Calculated properties

## Ti₂GaSi₃(113) in Amm2, orthorhombic
DFT (r2SCAN) results
O adsorption energy (r2SCAN): -1.81 eV